Computed values

| compound | symmetry | system | functional | remark | result |
|---|---|---|---|---|---|
| alpha-Hg$_3$S$_2$Cl$_2$ | I2$_1$3 | - | r2SCAN+rVV10 | - | heat capacity per unit mass at constant volume and 298 K 0.224 J g⁻¹ K⁻¹ |
| Mg2Ir12Si7 | P-6 | - | r²SCAN | - | interband ε$_2$ at 0.5 eV 63; interband ε$_2$ at 0.75 eV 38; interband ε$_2$ at 1 eV 28; interband ε$_2$ at 1.25 eV 29; interband ε$_2$ at 1.5 eV 35; interband ε$_2$ at 2 eV 20 |
| La$_2$CoNi$_3$Ge$_4$ | P$\bar{4}$m2 | - | r²SCAN | - | net magnetization 0.00 μ_B/atom |
| Na$_2$LiCaCl$_5$ | Cmc2$_1$ | - | r2SCAN+rVV10 | - | size of the Ca NMR quadrupolar coupling C$_Q$ 0.682 MHz; position of the highest-frequency peak in the calcium NQR spectrum 0.134 MHz |
| SrNiCoF$_6$ | P$\bar{3}$1c | - | r2SCAN+U | - | bulk modulus B$_0$ 77 GPa |
| Ba$_2$AuIn$_3$Al$_4$ | P$\bar{4}$m2 | - | r²SCAN | - | optical reflectivity R at 450 nm 59 %; optical reflectivity R at 550 nm 59 %; optical reflectivity R at 633 nm 59 %; optical reflectivity R at 650 nm 59 % |
| Cs$_3$LiSn$_4$ | Cmcm | - | r²SCAN | - | E$_{form}$ -0.42 eV/atom |
| Ba2Pt8P | Amm2 | - | r²SCAN | - | average Bader volume per Ba atom 21.8 Å3; average Bader volume per Pt atom 19.6 Å3; average Bader volume per P atom 13.0 Å3 |
| olivine-type Mg$_2$GeSe$_4$ | - | $\mathrm{H_{i}}$, in the growth that favours it most | r2SCAN with HSE06 band edges | - | formation energy ΔE$_f$ with the Fermi level at the center of the bandgap 1.46 eV |
| ZnTa2O6 | P42/mnm | Ca substituting for Ta, 1 in 8 | r²SCAN | doubtful: the moment doesn't fit the electron count, so bands are partly filled on this k-mesh | total magnetic moment per cell 2.342 μB; max. atomic spin moment m$_s$ 0.428 μB |
| CaTaN$_2$ | R$\bar{3}$m | - | PET-OMat-S (machine-learned potential) | - | lowest optical-branch frequency at the BZ center (negative for an imaginary mode) 154.0 1/cm |
| YF$_3$ | P$\bar{3}$c1 | - | r²SCAN | - | κ$_{ph}$,a (300 K, r2SCAN BTE) 2.03 W/m-K; κ$_{lat}$,b (300 K, BTE, r2SCAN) 2.03 W/m-K; κ$_L$ along c at 300 K (r2SCAN-BTE) 2.03 W/m-K; cutoff MFP giving half of the total lattice thermal conductivity at 300 K by the BTE with the r2SCAN meta-GGA 6.3 nm; lattice contribution to the thermal conductivity at 300 K (directional average, single isotope per element, r2SCAN + BTE) 2.03 W/m-K; four-phonon contribution to the total scattering rate of heat-carrying phonons at 300 K (BTE, r2SCAN) 13.1 % |
| Hf2Ag2ZnF14 | C2/m | - | r²SCAN | - | m$_e$* 1.68 m0 |
| MoSe2 | P-6m2 | - | r2SCAN and r2SCAN+rVV10 | - | largest linear electro-optic coefficient 0.01 pm/V; max. electro-optic FOM (n³r) 0.69 pm/V; largest electro-optic n³r normalised to the permittivity along the field 0.04 pm/V |
| TaRhCoHg | I-4m2 | - | SevenNet-0 (machine-learned potential) | doubtful: it relaxed to a cell whose proportions differ from the given one's by over 8% | mean atomic volume 15.8 Å³ per atom |
| Pb(HF)$_2$(AsF$_6$)$_2$ | P$\bar{1}$ | - | r2SCAN+rVV10 | - | effective electron mass at 7° to the [111] direction 1.1 m0; conduction-band effective mass 31° off the bc-plane normal 1.7 m0; effective electron mass at 14° to the [01$\bar{1}$] direction 12 m0 |